Calculated properties

Cu3S (space group Cmcm) | r²SCAN (remark: doubtful: it relaxed to a cell whose proportions differ from the given one's by over 8%) | density of states within about 0.2 eV of the Fermi energy: 0.388 states/eV per atom
Zn2Ni3As (space group R-3m) | GGA-PBEsol (remark: doubtful: the average over energy may be far from the value at the Fermi level itself, and can even change the other way) | density of states within about 0.2 eV of the Fermi energy: 0.565 states/eV per atom
WSnS2Se2 (space group P-3m1), on the lattice of VSnS2Se2 | HSE | density of states within about 0.2 eV of the Fermi energy: 0.178 states/eV per atom
SrTiH4 (space group R-3m) | r²SCAN | density of states within about 0.2 eV of the Fermi energy: 0.336 states/eV per atom | Hill-averaged shear modulus GH: 39.64 GPa | aggregate Young's modulus Y (VRH): 100.3 GPa | elastic constant C11: 108.2 GPa | elastic constant C12: 49.66 GPa | elastic constant C13: 40.21 GPa